1. tetragonal Ni₂ZrSi₂ (I4/mmm), neutral silicon monovacancy, silicon-rich environment: r²SCAN defect formation energy (no ionic relaxation) 3.27 eV, ΔM_tot 0.0 μB
2. Na4TaNb3N8 (R-3m): r2SCAN shifted to the HSE06 gap refractive index for 589 nm light polarised normal to the c axis 3.76, index of refraction for c-polarized light (589 nm) 2.60
3. Ge, interstitial tantalum diffusion, q = +1, unpaired electrons: 2: r²SCAN ΔEm for 3D migration 1.11 eV
4. monoclinic NbHoSr₂O₆ (P2₁/c): r²SCAN RMS atomic displacement (Sr, a axis, 298 K) 0.086 Å, rms displacement of Sr along the b axis at 298 K 0.089 Å, rms vibrational amplitude of strontium in the c direction at 298 K 0.088 Å, RMS atomic displacement (Ho, a axis, 298 K) 0.062 Å, rms displacement of Ho along the b axis at 298 K 0.062 Å, rms vibrational amplitude of holmium in the c direction at 298 K 0.063 Å
5. monoclinic CaGeSe₂ (Pm): r2SCAN+rVV10 and r2SCAN (remark: signs depend on the cell's orientation) piezo constant e11 -0.67 C/m², piezo constant e12 0.21 C/m², piezo constant e13 -0.29 C/m², piezo constant e15 -0.09 C/m², piezo constant e24 0.32 C/m², piezo constant e26 -1.63 C/m²
6. hexagonal AgLa₂Si₃ (P6̄m2): HSE06 electronic DOS in a window of about ±0.2 eV centered on the Fermi energy 0.453 states/eV per atom
7. orthorhombic InAu₃Ag₄ (Immm): r²SCAN free-carrier plasma energy without interband screening 7.15 eV, lowest principal unscreened plasma frequency 6.26 eV, localized surface plasmon resonance quality factor −ε1/ε2 at 633 nm 3.3, solar absorptance αs (opaque) 17 %, VLT (10 nm film) 44 %, hyperbolic window width 0.00 eV
8. hexagonal ZnCuZr (P6̄2m): r²SCAN zz component of the Zr electric-field-gradient tensor in its principal axis system 5.31 ×10²¹ V/m², asymmetry parameter η of the Zr EFG tensor 0.43, Zr quadrupolar coupling constant CQ (absolute value) 22.6 MHz, highest NQR transition frequency for Zr 6.56 MHz, zz component of the Zn electric-field-gradient tensor in its principal axis system -2.42 ×10²¹ V/m², asymmetry parameter η of the Zn EFG tensor 0.01
9. hexagonal Zn₄MgLa (P6/mmm): r²SCAN bulk modulus B0 68 GPa
10. rhombohedral CdK₄As₂ (R3̄m): HISS calculated direct band gap 1.488 eV, hole effective mass mh* harmonically averaged over directions 1.817 m₀
11. SrCO3 (P21/m), (010) surface, 5.1 Å film: PBEsol surface formation energy 0.67 J/m2
12. CuPd(110) on top of LaAlO₃(101̄0): r2SCAN+rVV10 with HSE06 band edges ΦBn 2.16 eV
13. orthorhombic Mo₃Ga₂O₁₂ (Pbcn): r2SCAN + SOC VB spin splitting 0.00 meV, coefficient α of the SOC-induced valence-band spin splitting 0.00 eV Å, conduction-band spin splitting 0.00 meV, linear spin-splitting coefficient of the conduction band 0.00 eV Å
14. monoclinic MnCaF₅ (C2/c): r2SCAN+U and HSE06 position of the strongest infrared absorption band 602 cm^-1, IIR of the strongest band 691 km/mol, sum of infrared (IR) band intensities 2275 km/mol, highest LO frequency of the IR-active modes 731 cm^-1
15. monoclinic Au₂InSb (Pm): PBEsol lowest Γ-point phonon frequency excluding acoustic modes (imaginary reported as negative) 39.17 cm^-1
16. C11H19NO (P21): HSE06 calculated minimum direct band gap 5.53 eV, calculated band gap with SOC 5.49 eV
17. cubic AlIrRuHf (F4̄3m), +2% axial strain in the [111] direction: MACE-MPA-0 (machine-learned potential) lowest Γ-point phonon frequency excluding acoustic modes (imaginary reported as negative) 149.0 cm^-1
18. rhombohedral Sr₂CaAs₂O₈ (R3̄m), conduction electrons: r2SCAN + SOC Seebeck coefficient (1e+18 cm⁻³ doping, 300 K) -385 μV K⁻¹, Seebeck coefficient (1e+19 cm⁻³ doping, 300 K) -196 μV K⁻¹, Seebeck coefficient (1e+20 cm⁻³ doping, 300 K) -60 μV K⁻¹
19. monoclinic CeCa₄N₄ (C2/m): r2SCAN shifted to the HSE06 gap calculated E_onset − Eg 0.39 eV, threshold energy for direct absorption of 10 per micrometer 1.87 eV, optical absorption coefficient for vertical transitions at a wavelength of 589 nm 16 per μm, η_max of an ideal 0.5 μm thick solar cell (direct transitions only) 24.0 %
20. GdSb2 (Cmce): r2SCAN+rVV10 elastic stiffness constant C44 34.9 GPa, elastic stiffness constant C55 24.1 GPa, elastic stiffness constant C66 25.8 GPa
21. tetragonal Co₂NbYSb₂ (P4̄m2): r²SCAN bulk modulus B0 133 GPa
22. rhombohedral Cd₃CaCl₈ (R3̄m): r2SCAN+rVV10 shifted to the HSE06 gap long-wavelength refractive index 1.80, optical dielectric constant 3.24, optical constant n at 589 nm 1.83, long-wavelength Δn 0.039, birefringence at 589 nm 0.042, V-number 39
23. non-crystalline silicon boron oxynitride (Si₀.₉₅B₀.₀₅O₀.₂₈₂N₁.₁₂₉): r2SCAN+rVV10 (remark: a learned potential made the glass) vL 9.64 km s⁻¹, transverse sound velocity 5.50 km s⁻¹
24. CaBi2Sb (P4/mmm): r2SCAN+rVV10 Bi quadrupolar coupling constant CQ (absolute value) 418 MHz, highest NQR transition frequency for Bi 69.3 MHz, zz component of the Sb electric-field-gradient tensor in its principal axis system 29.4 ×10²¹ V/m², asymmetry parameter η of the Sb EFG tensor 0.00, Sb quadrupolar coupling constant CQ (absolute value) 386 MHz, highest NQR transition frequency for Sb 116 MHz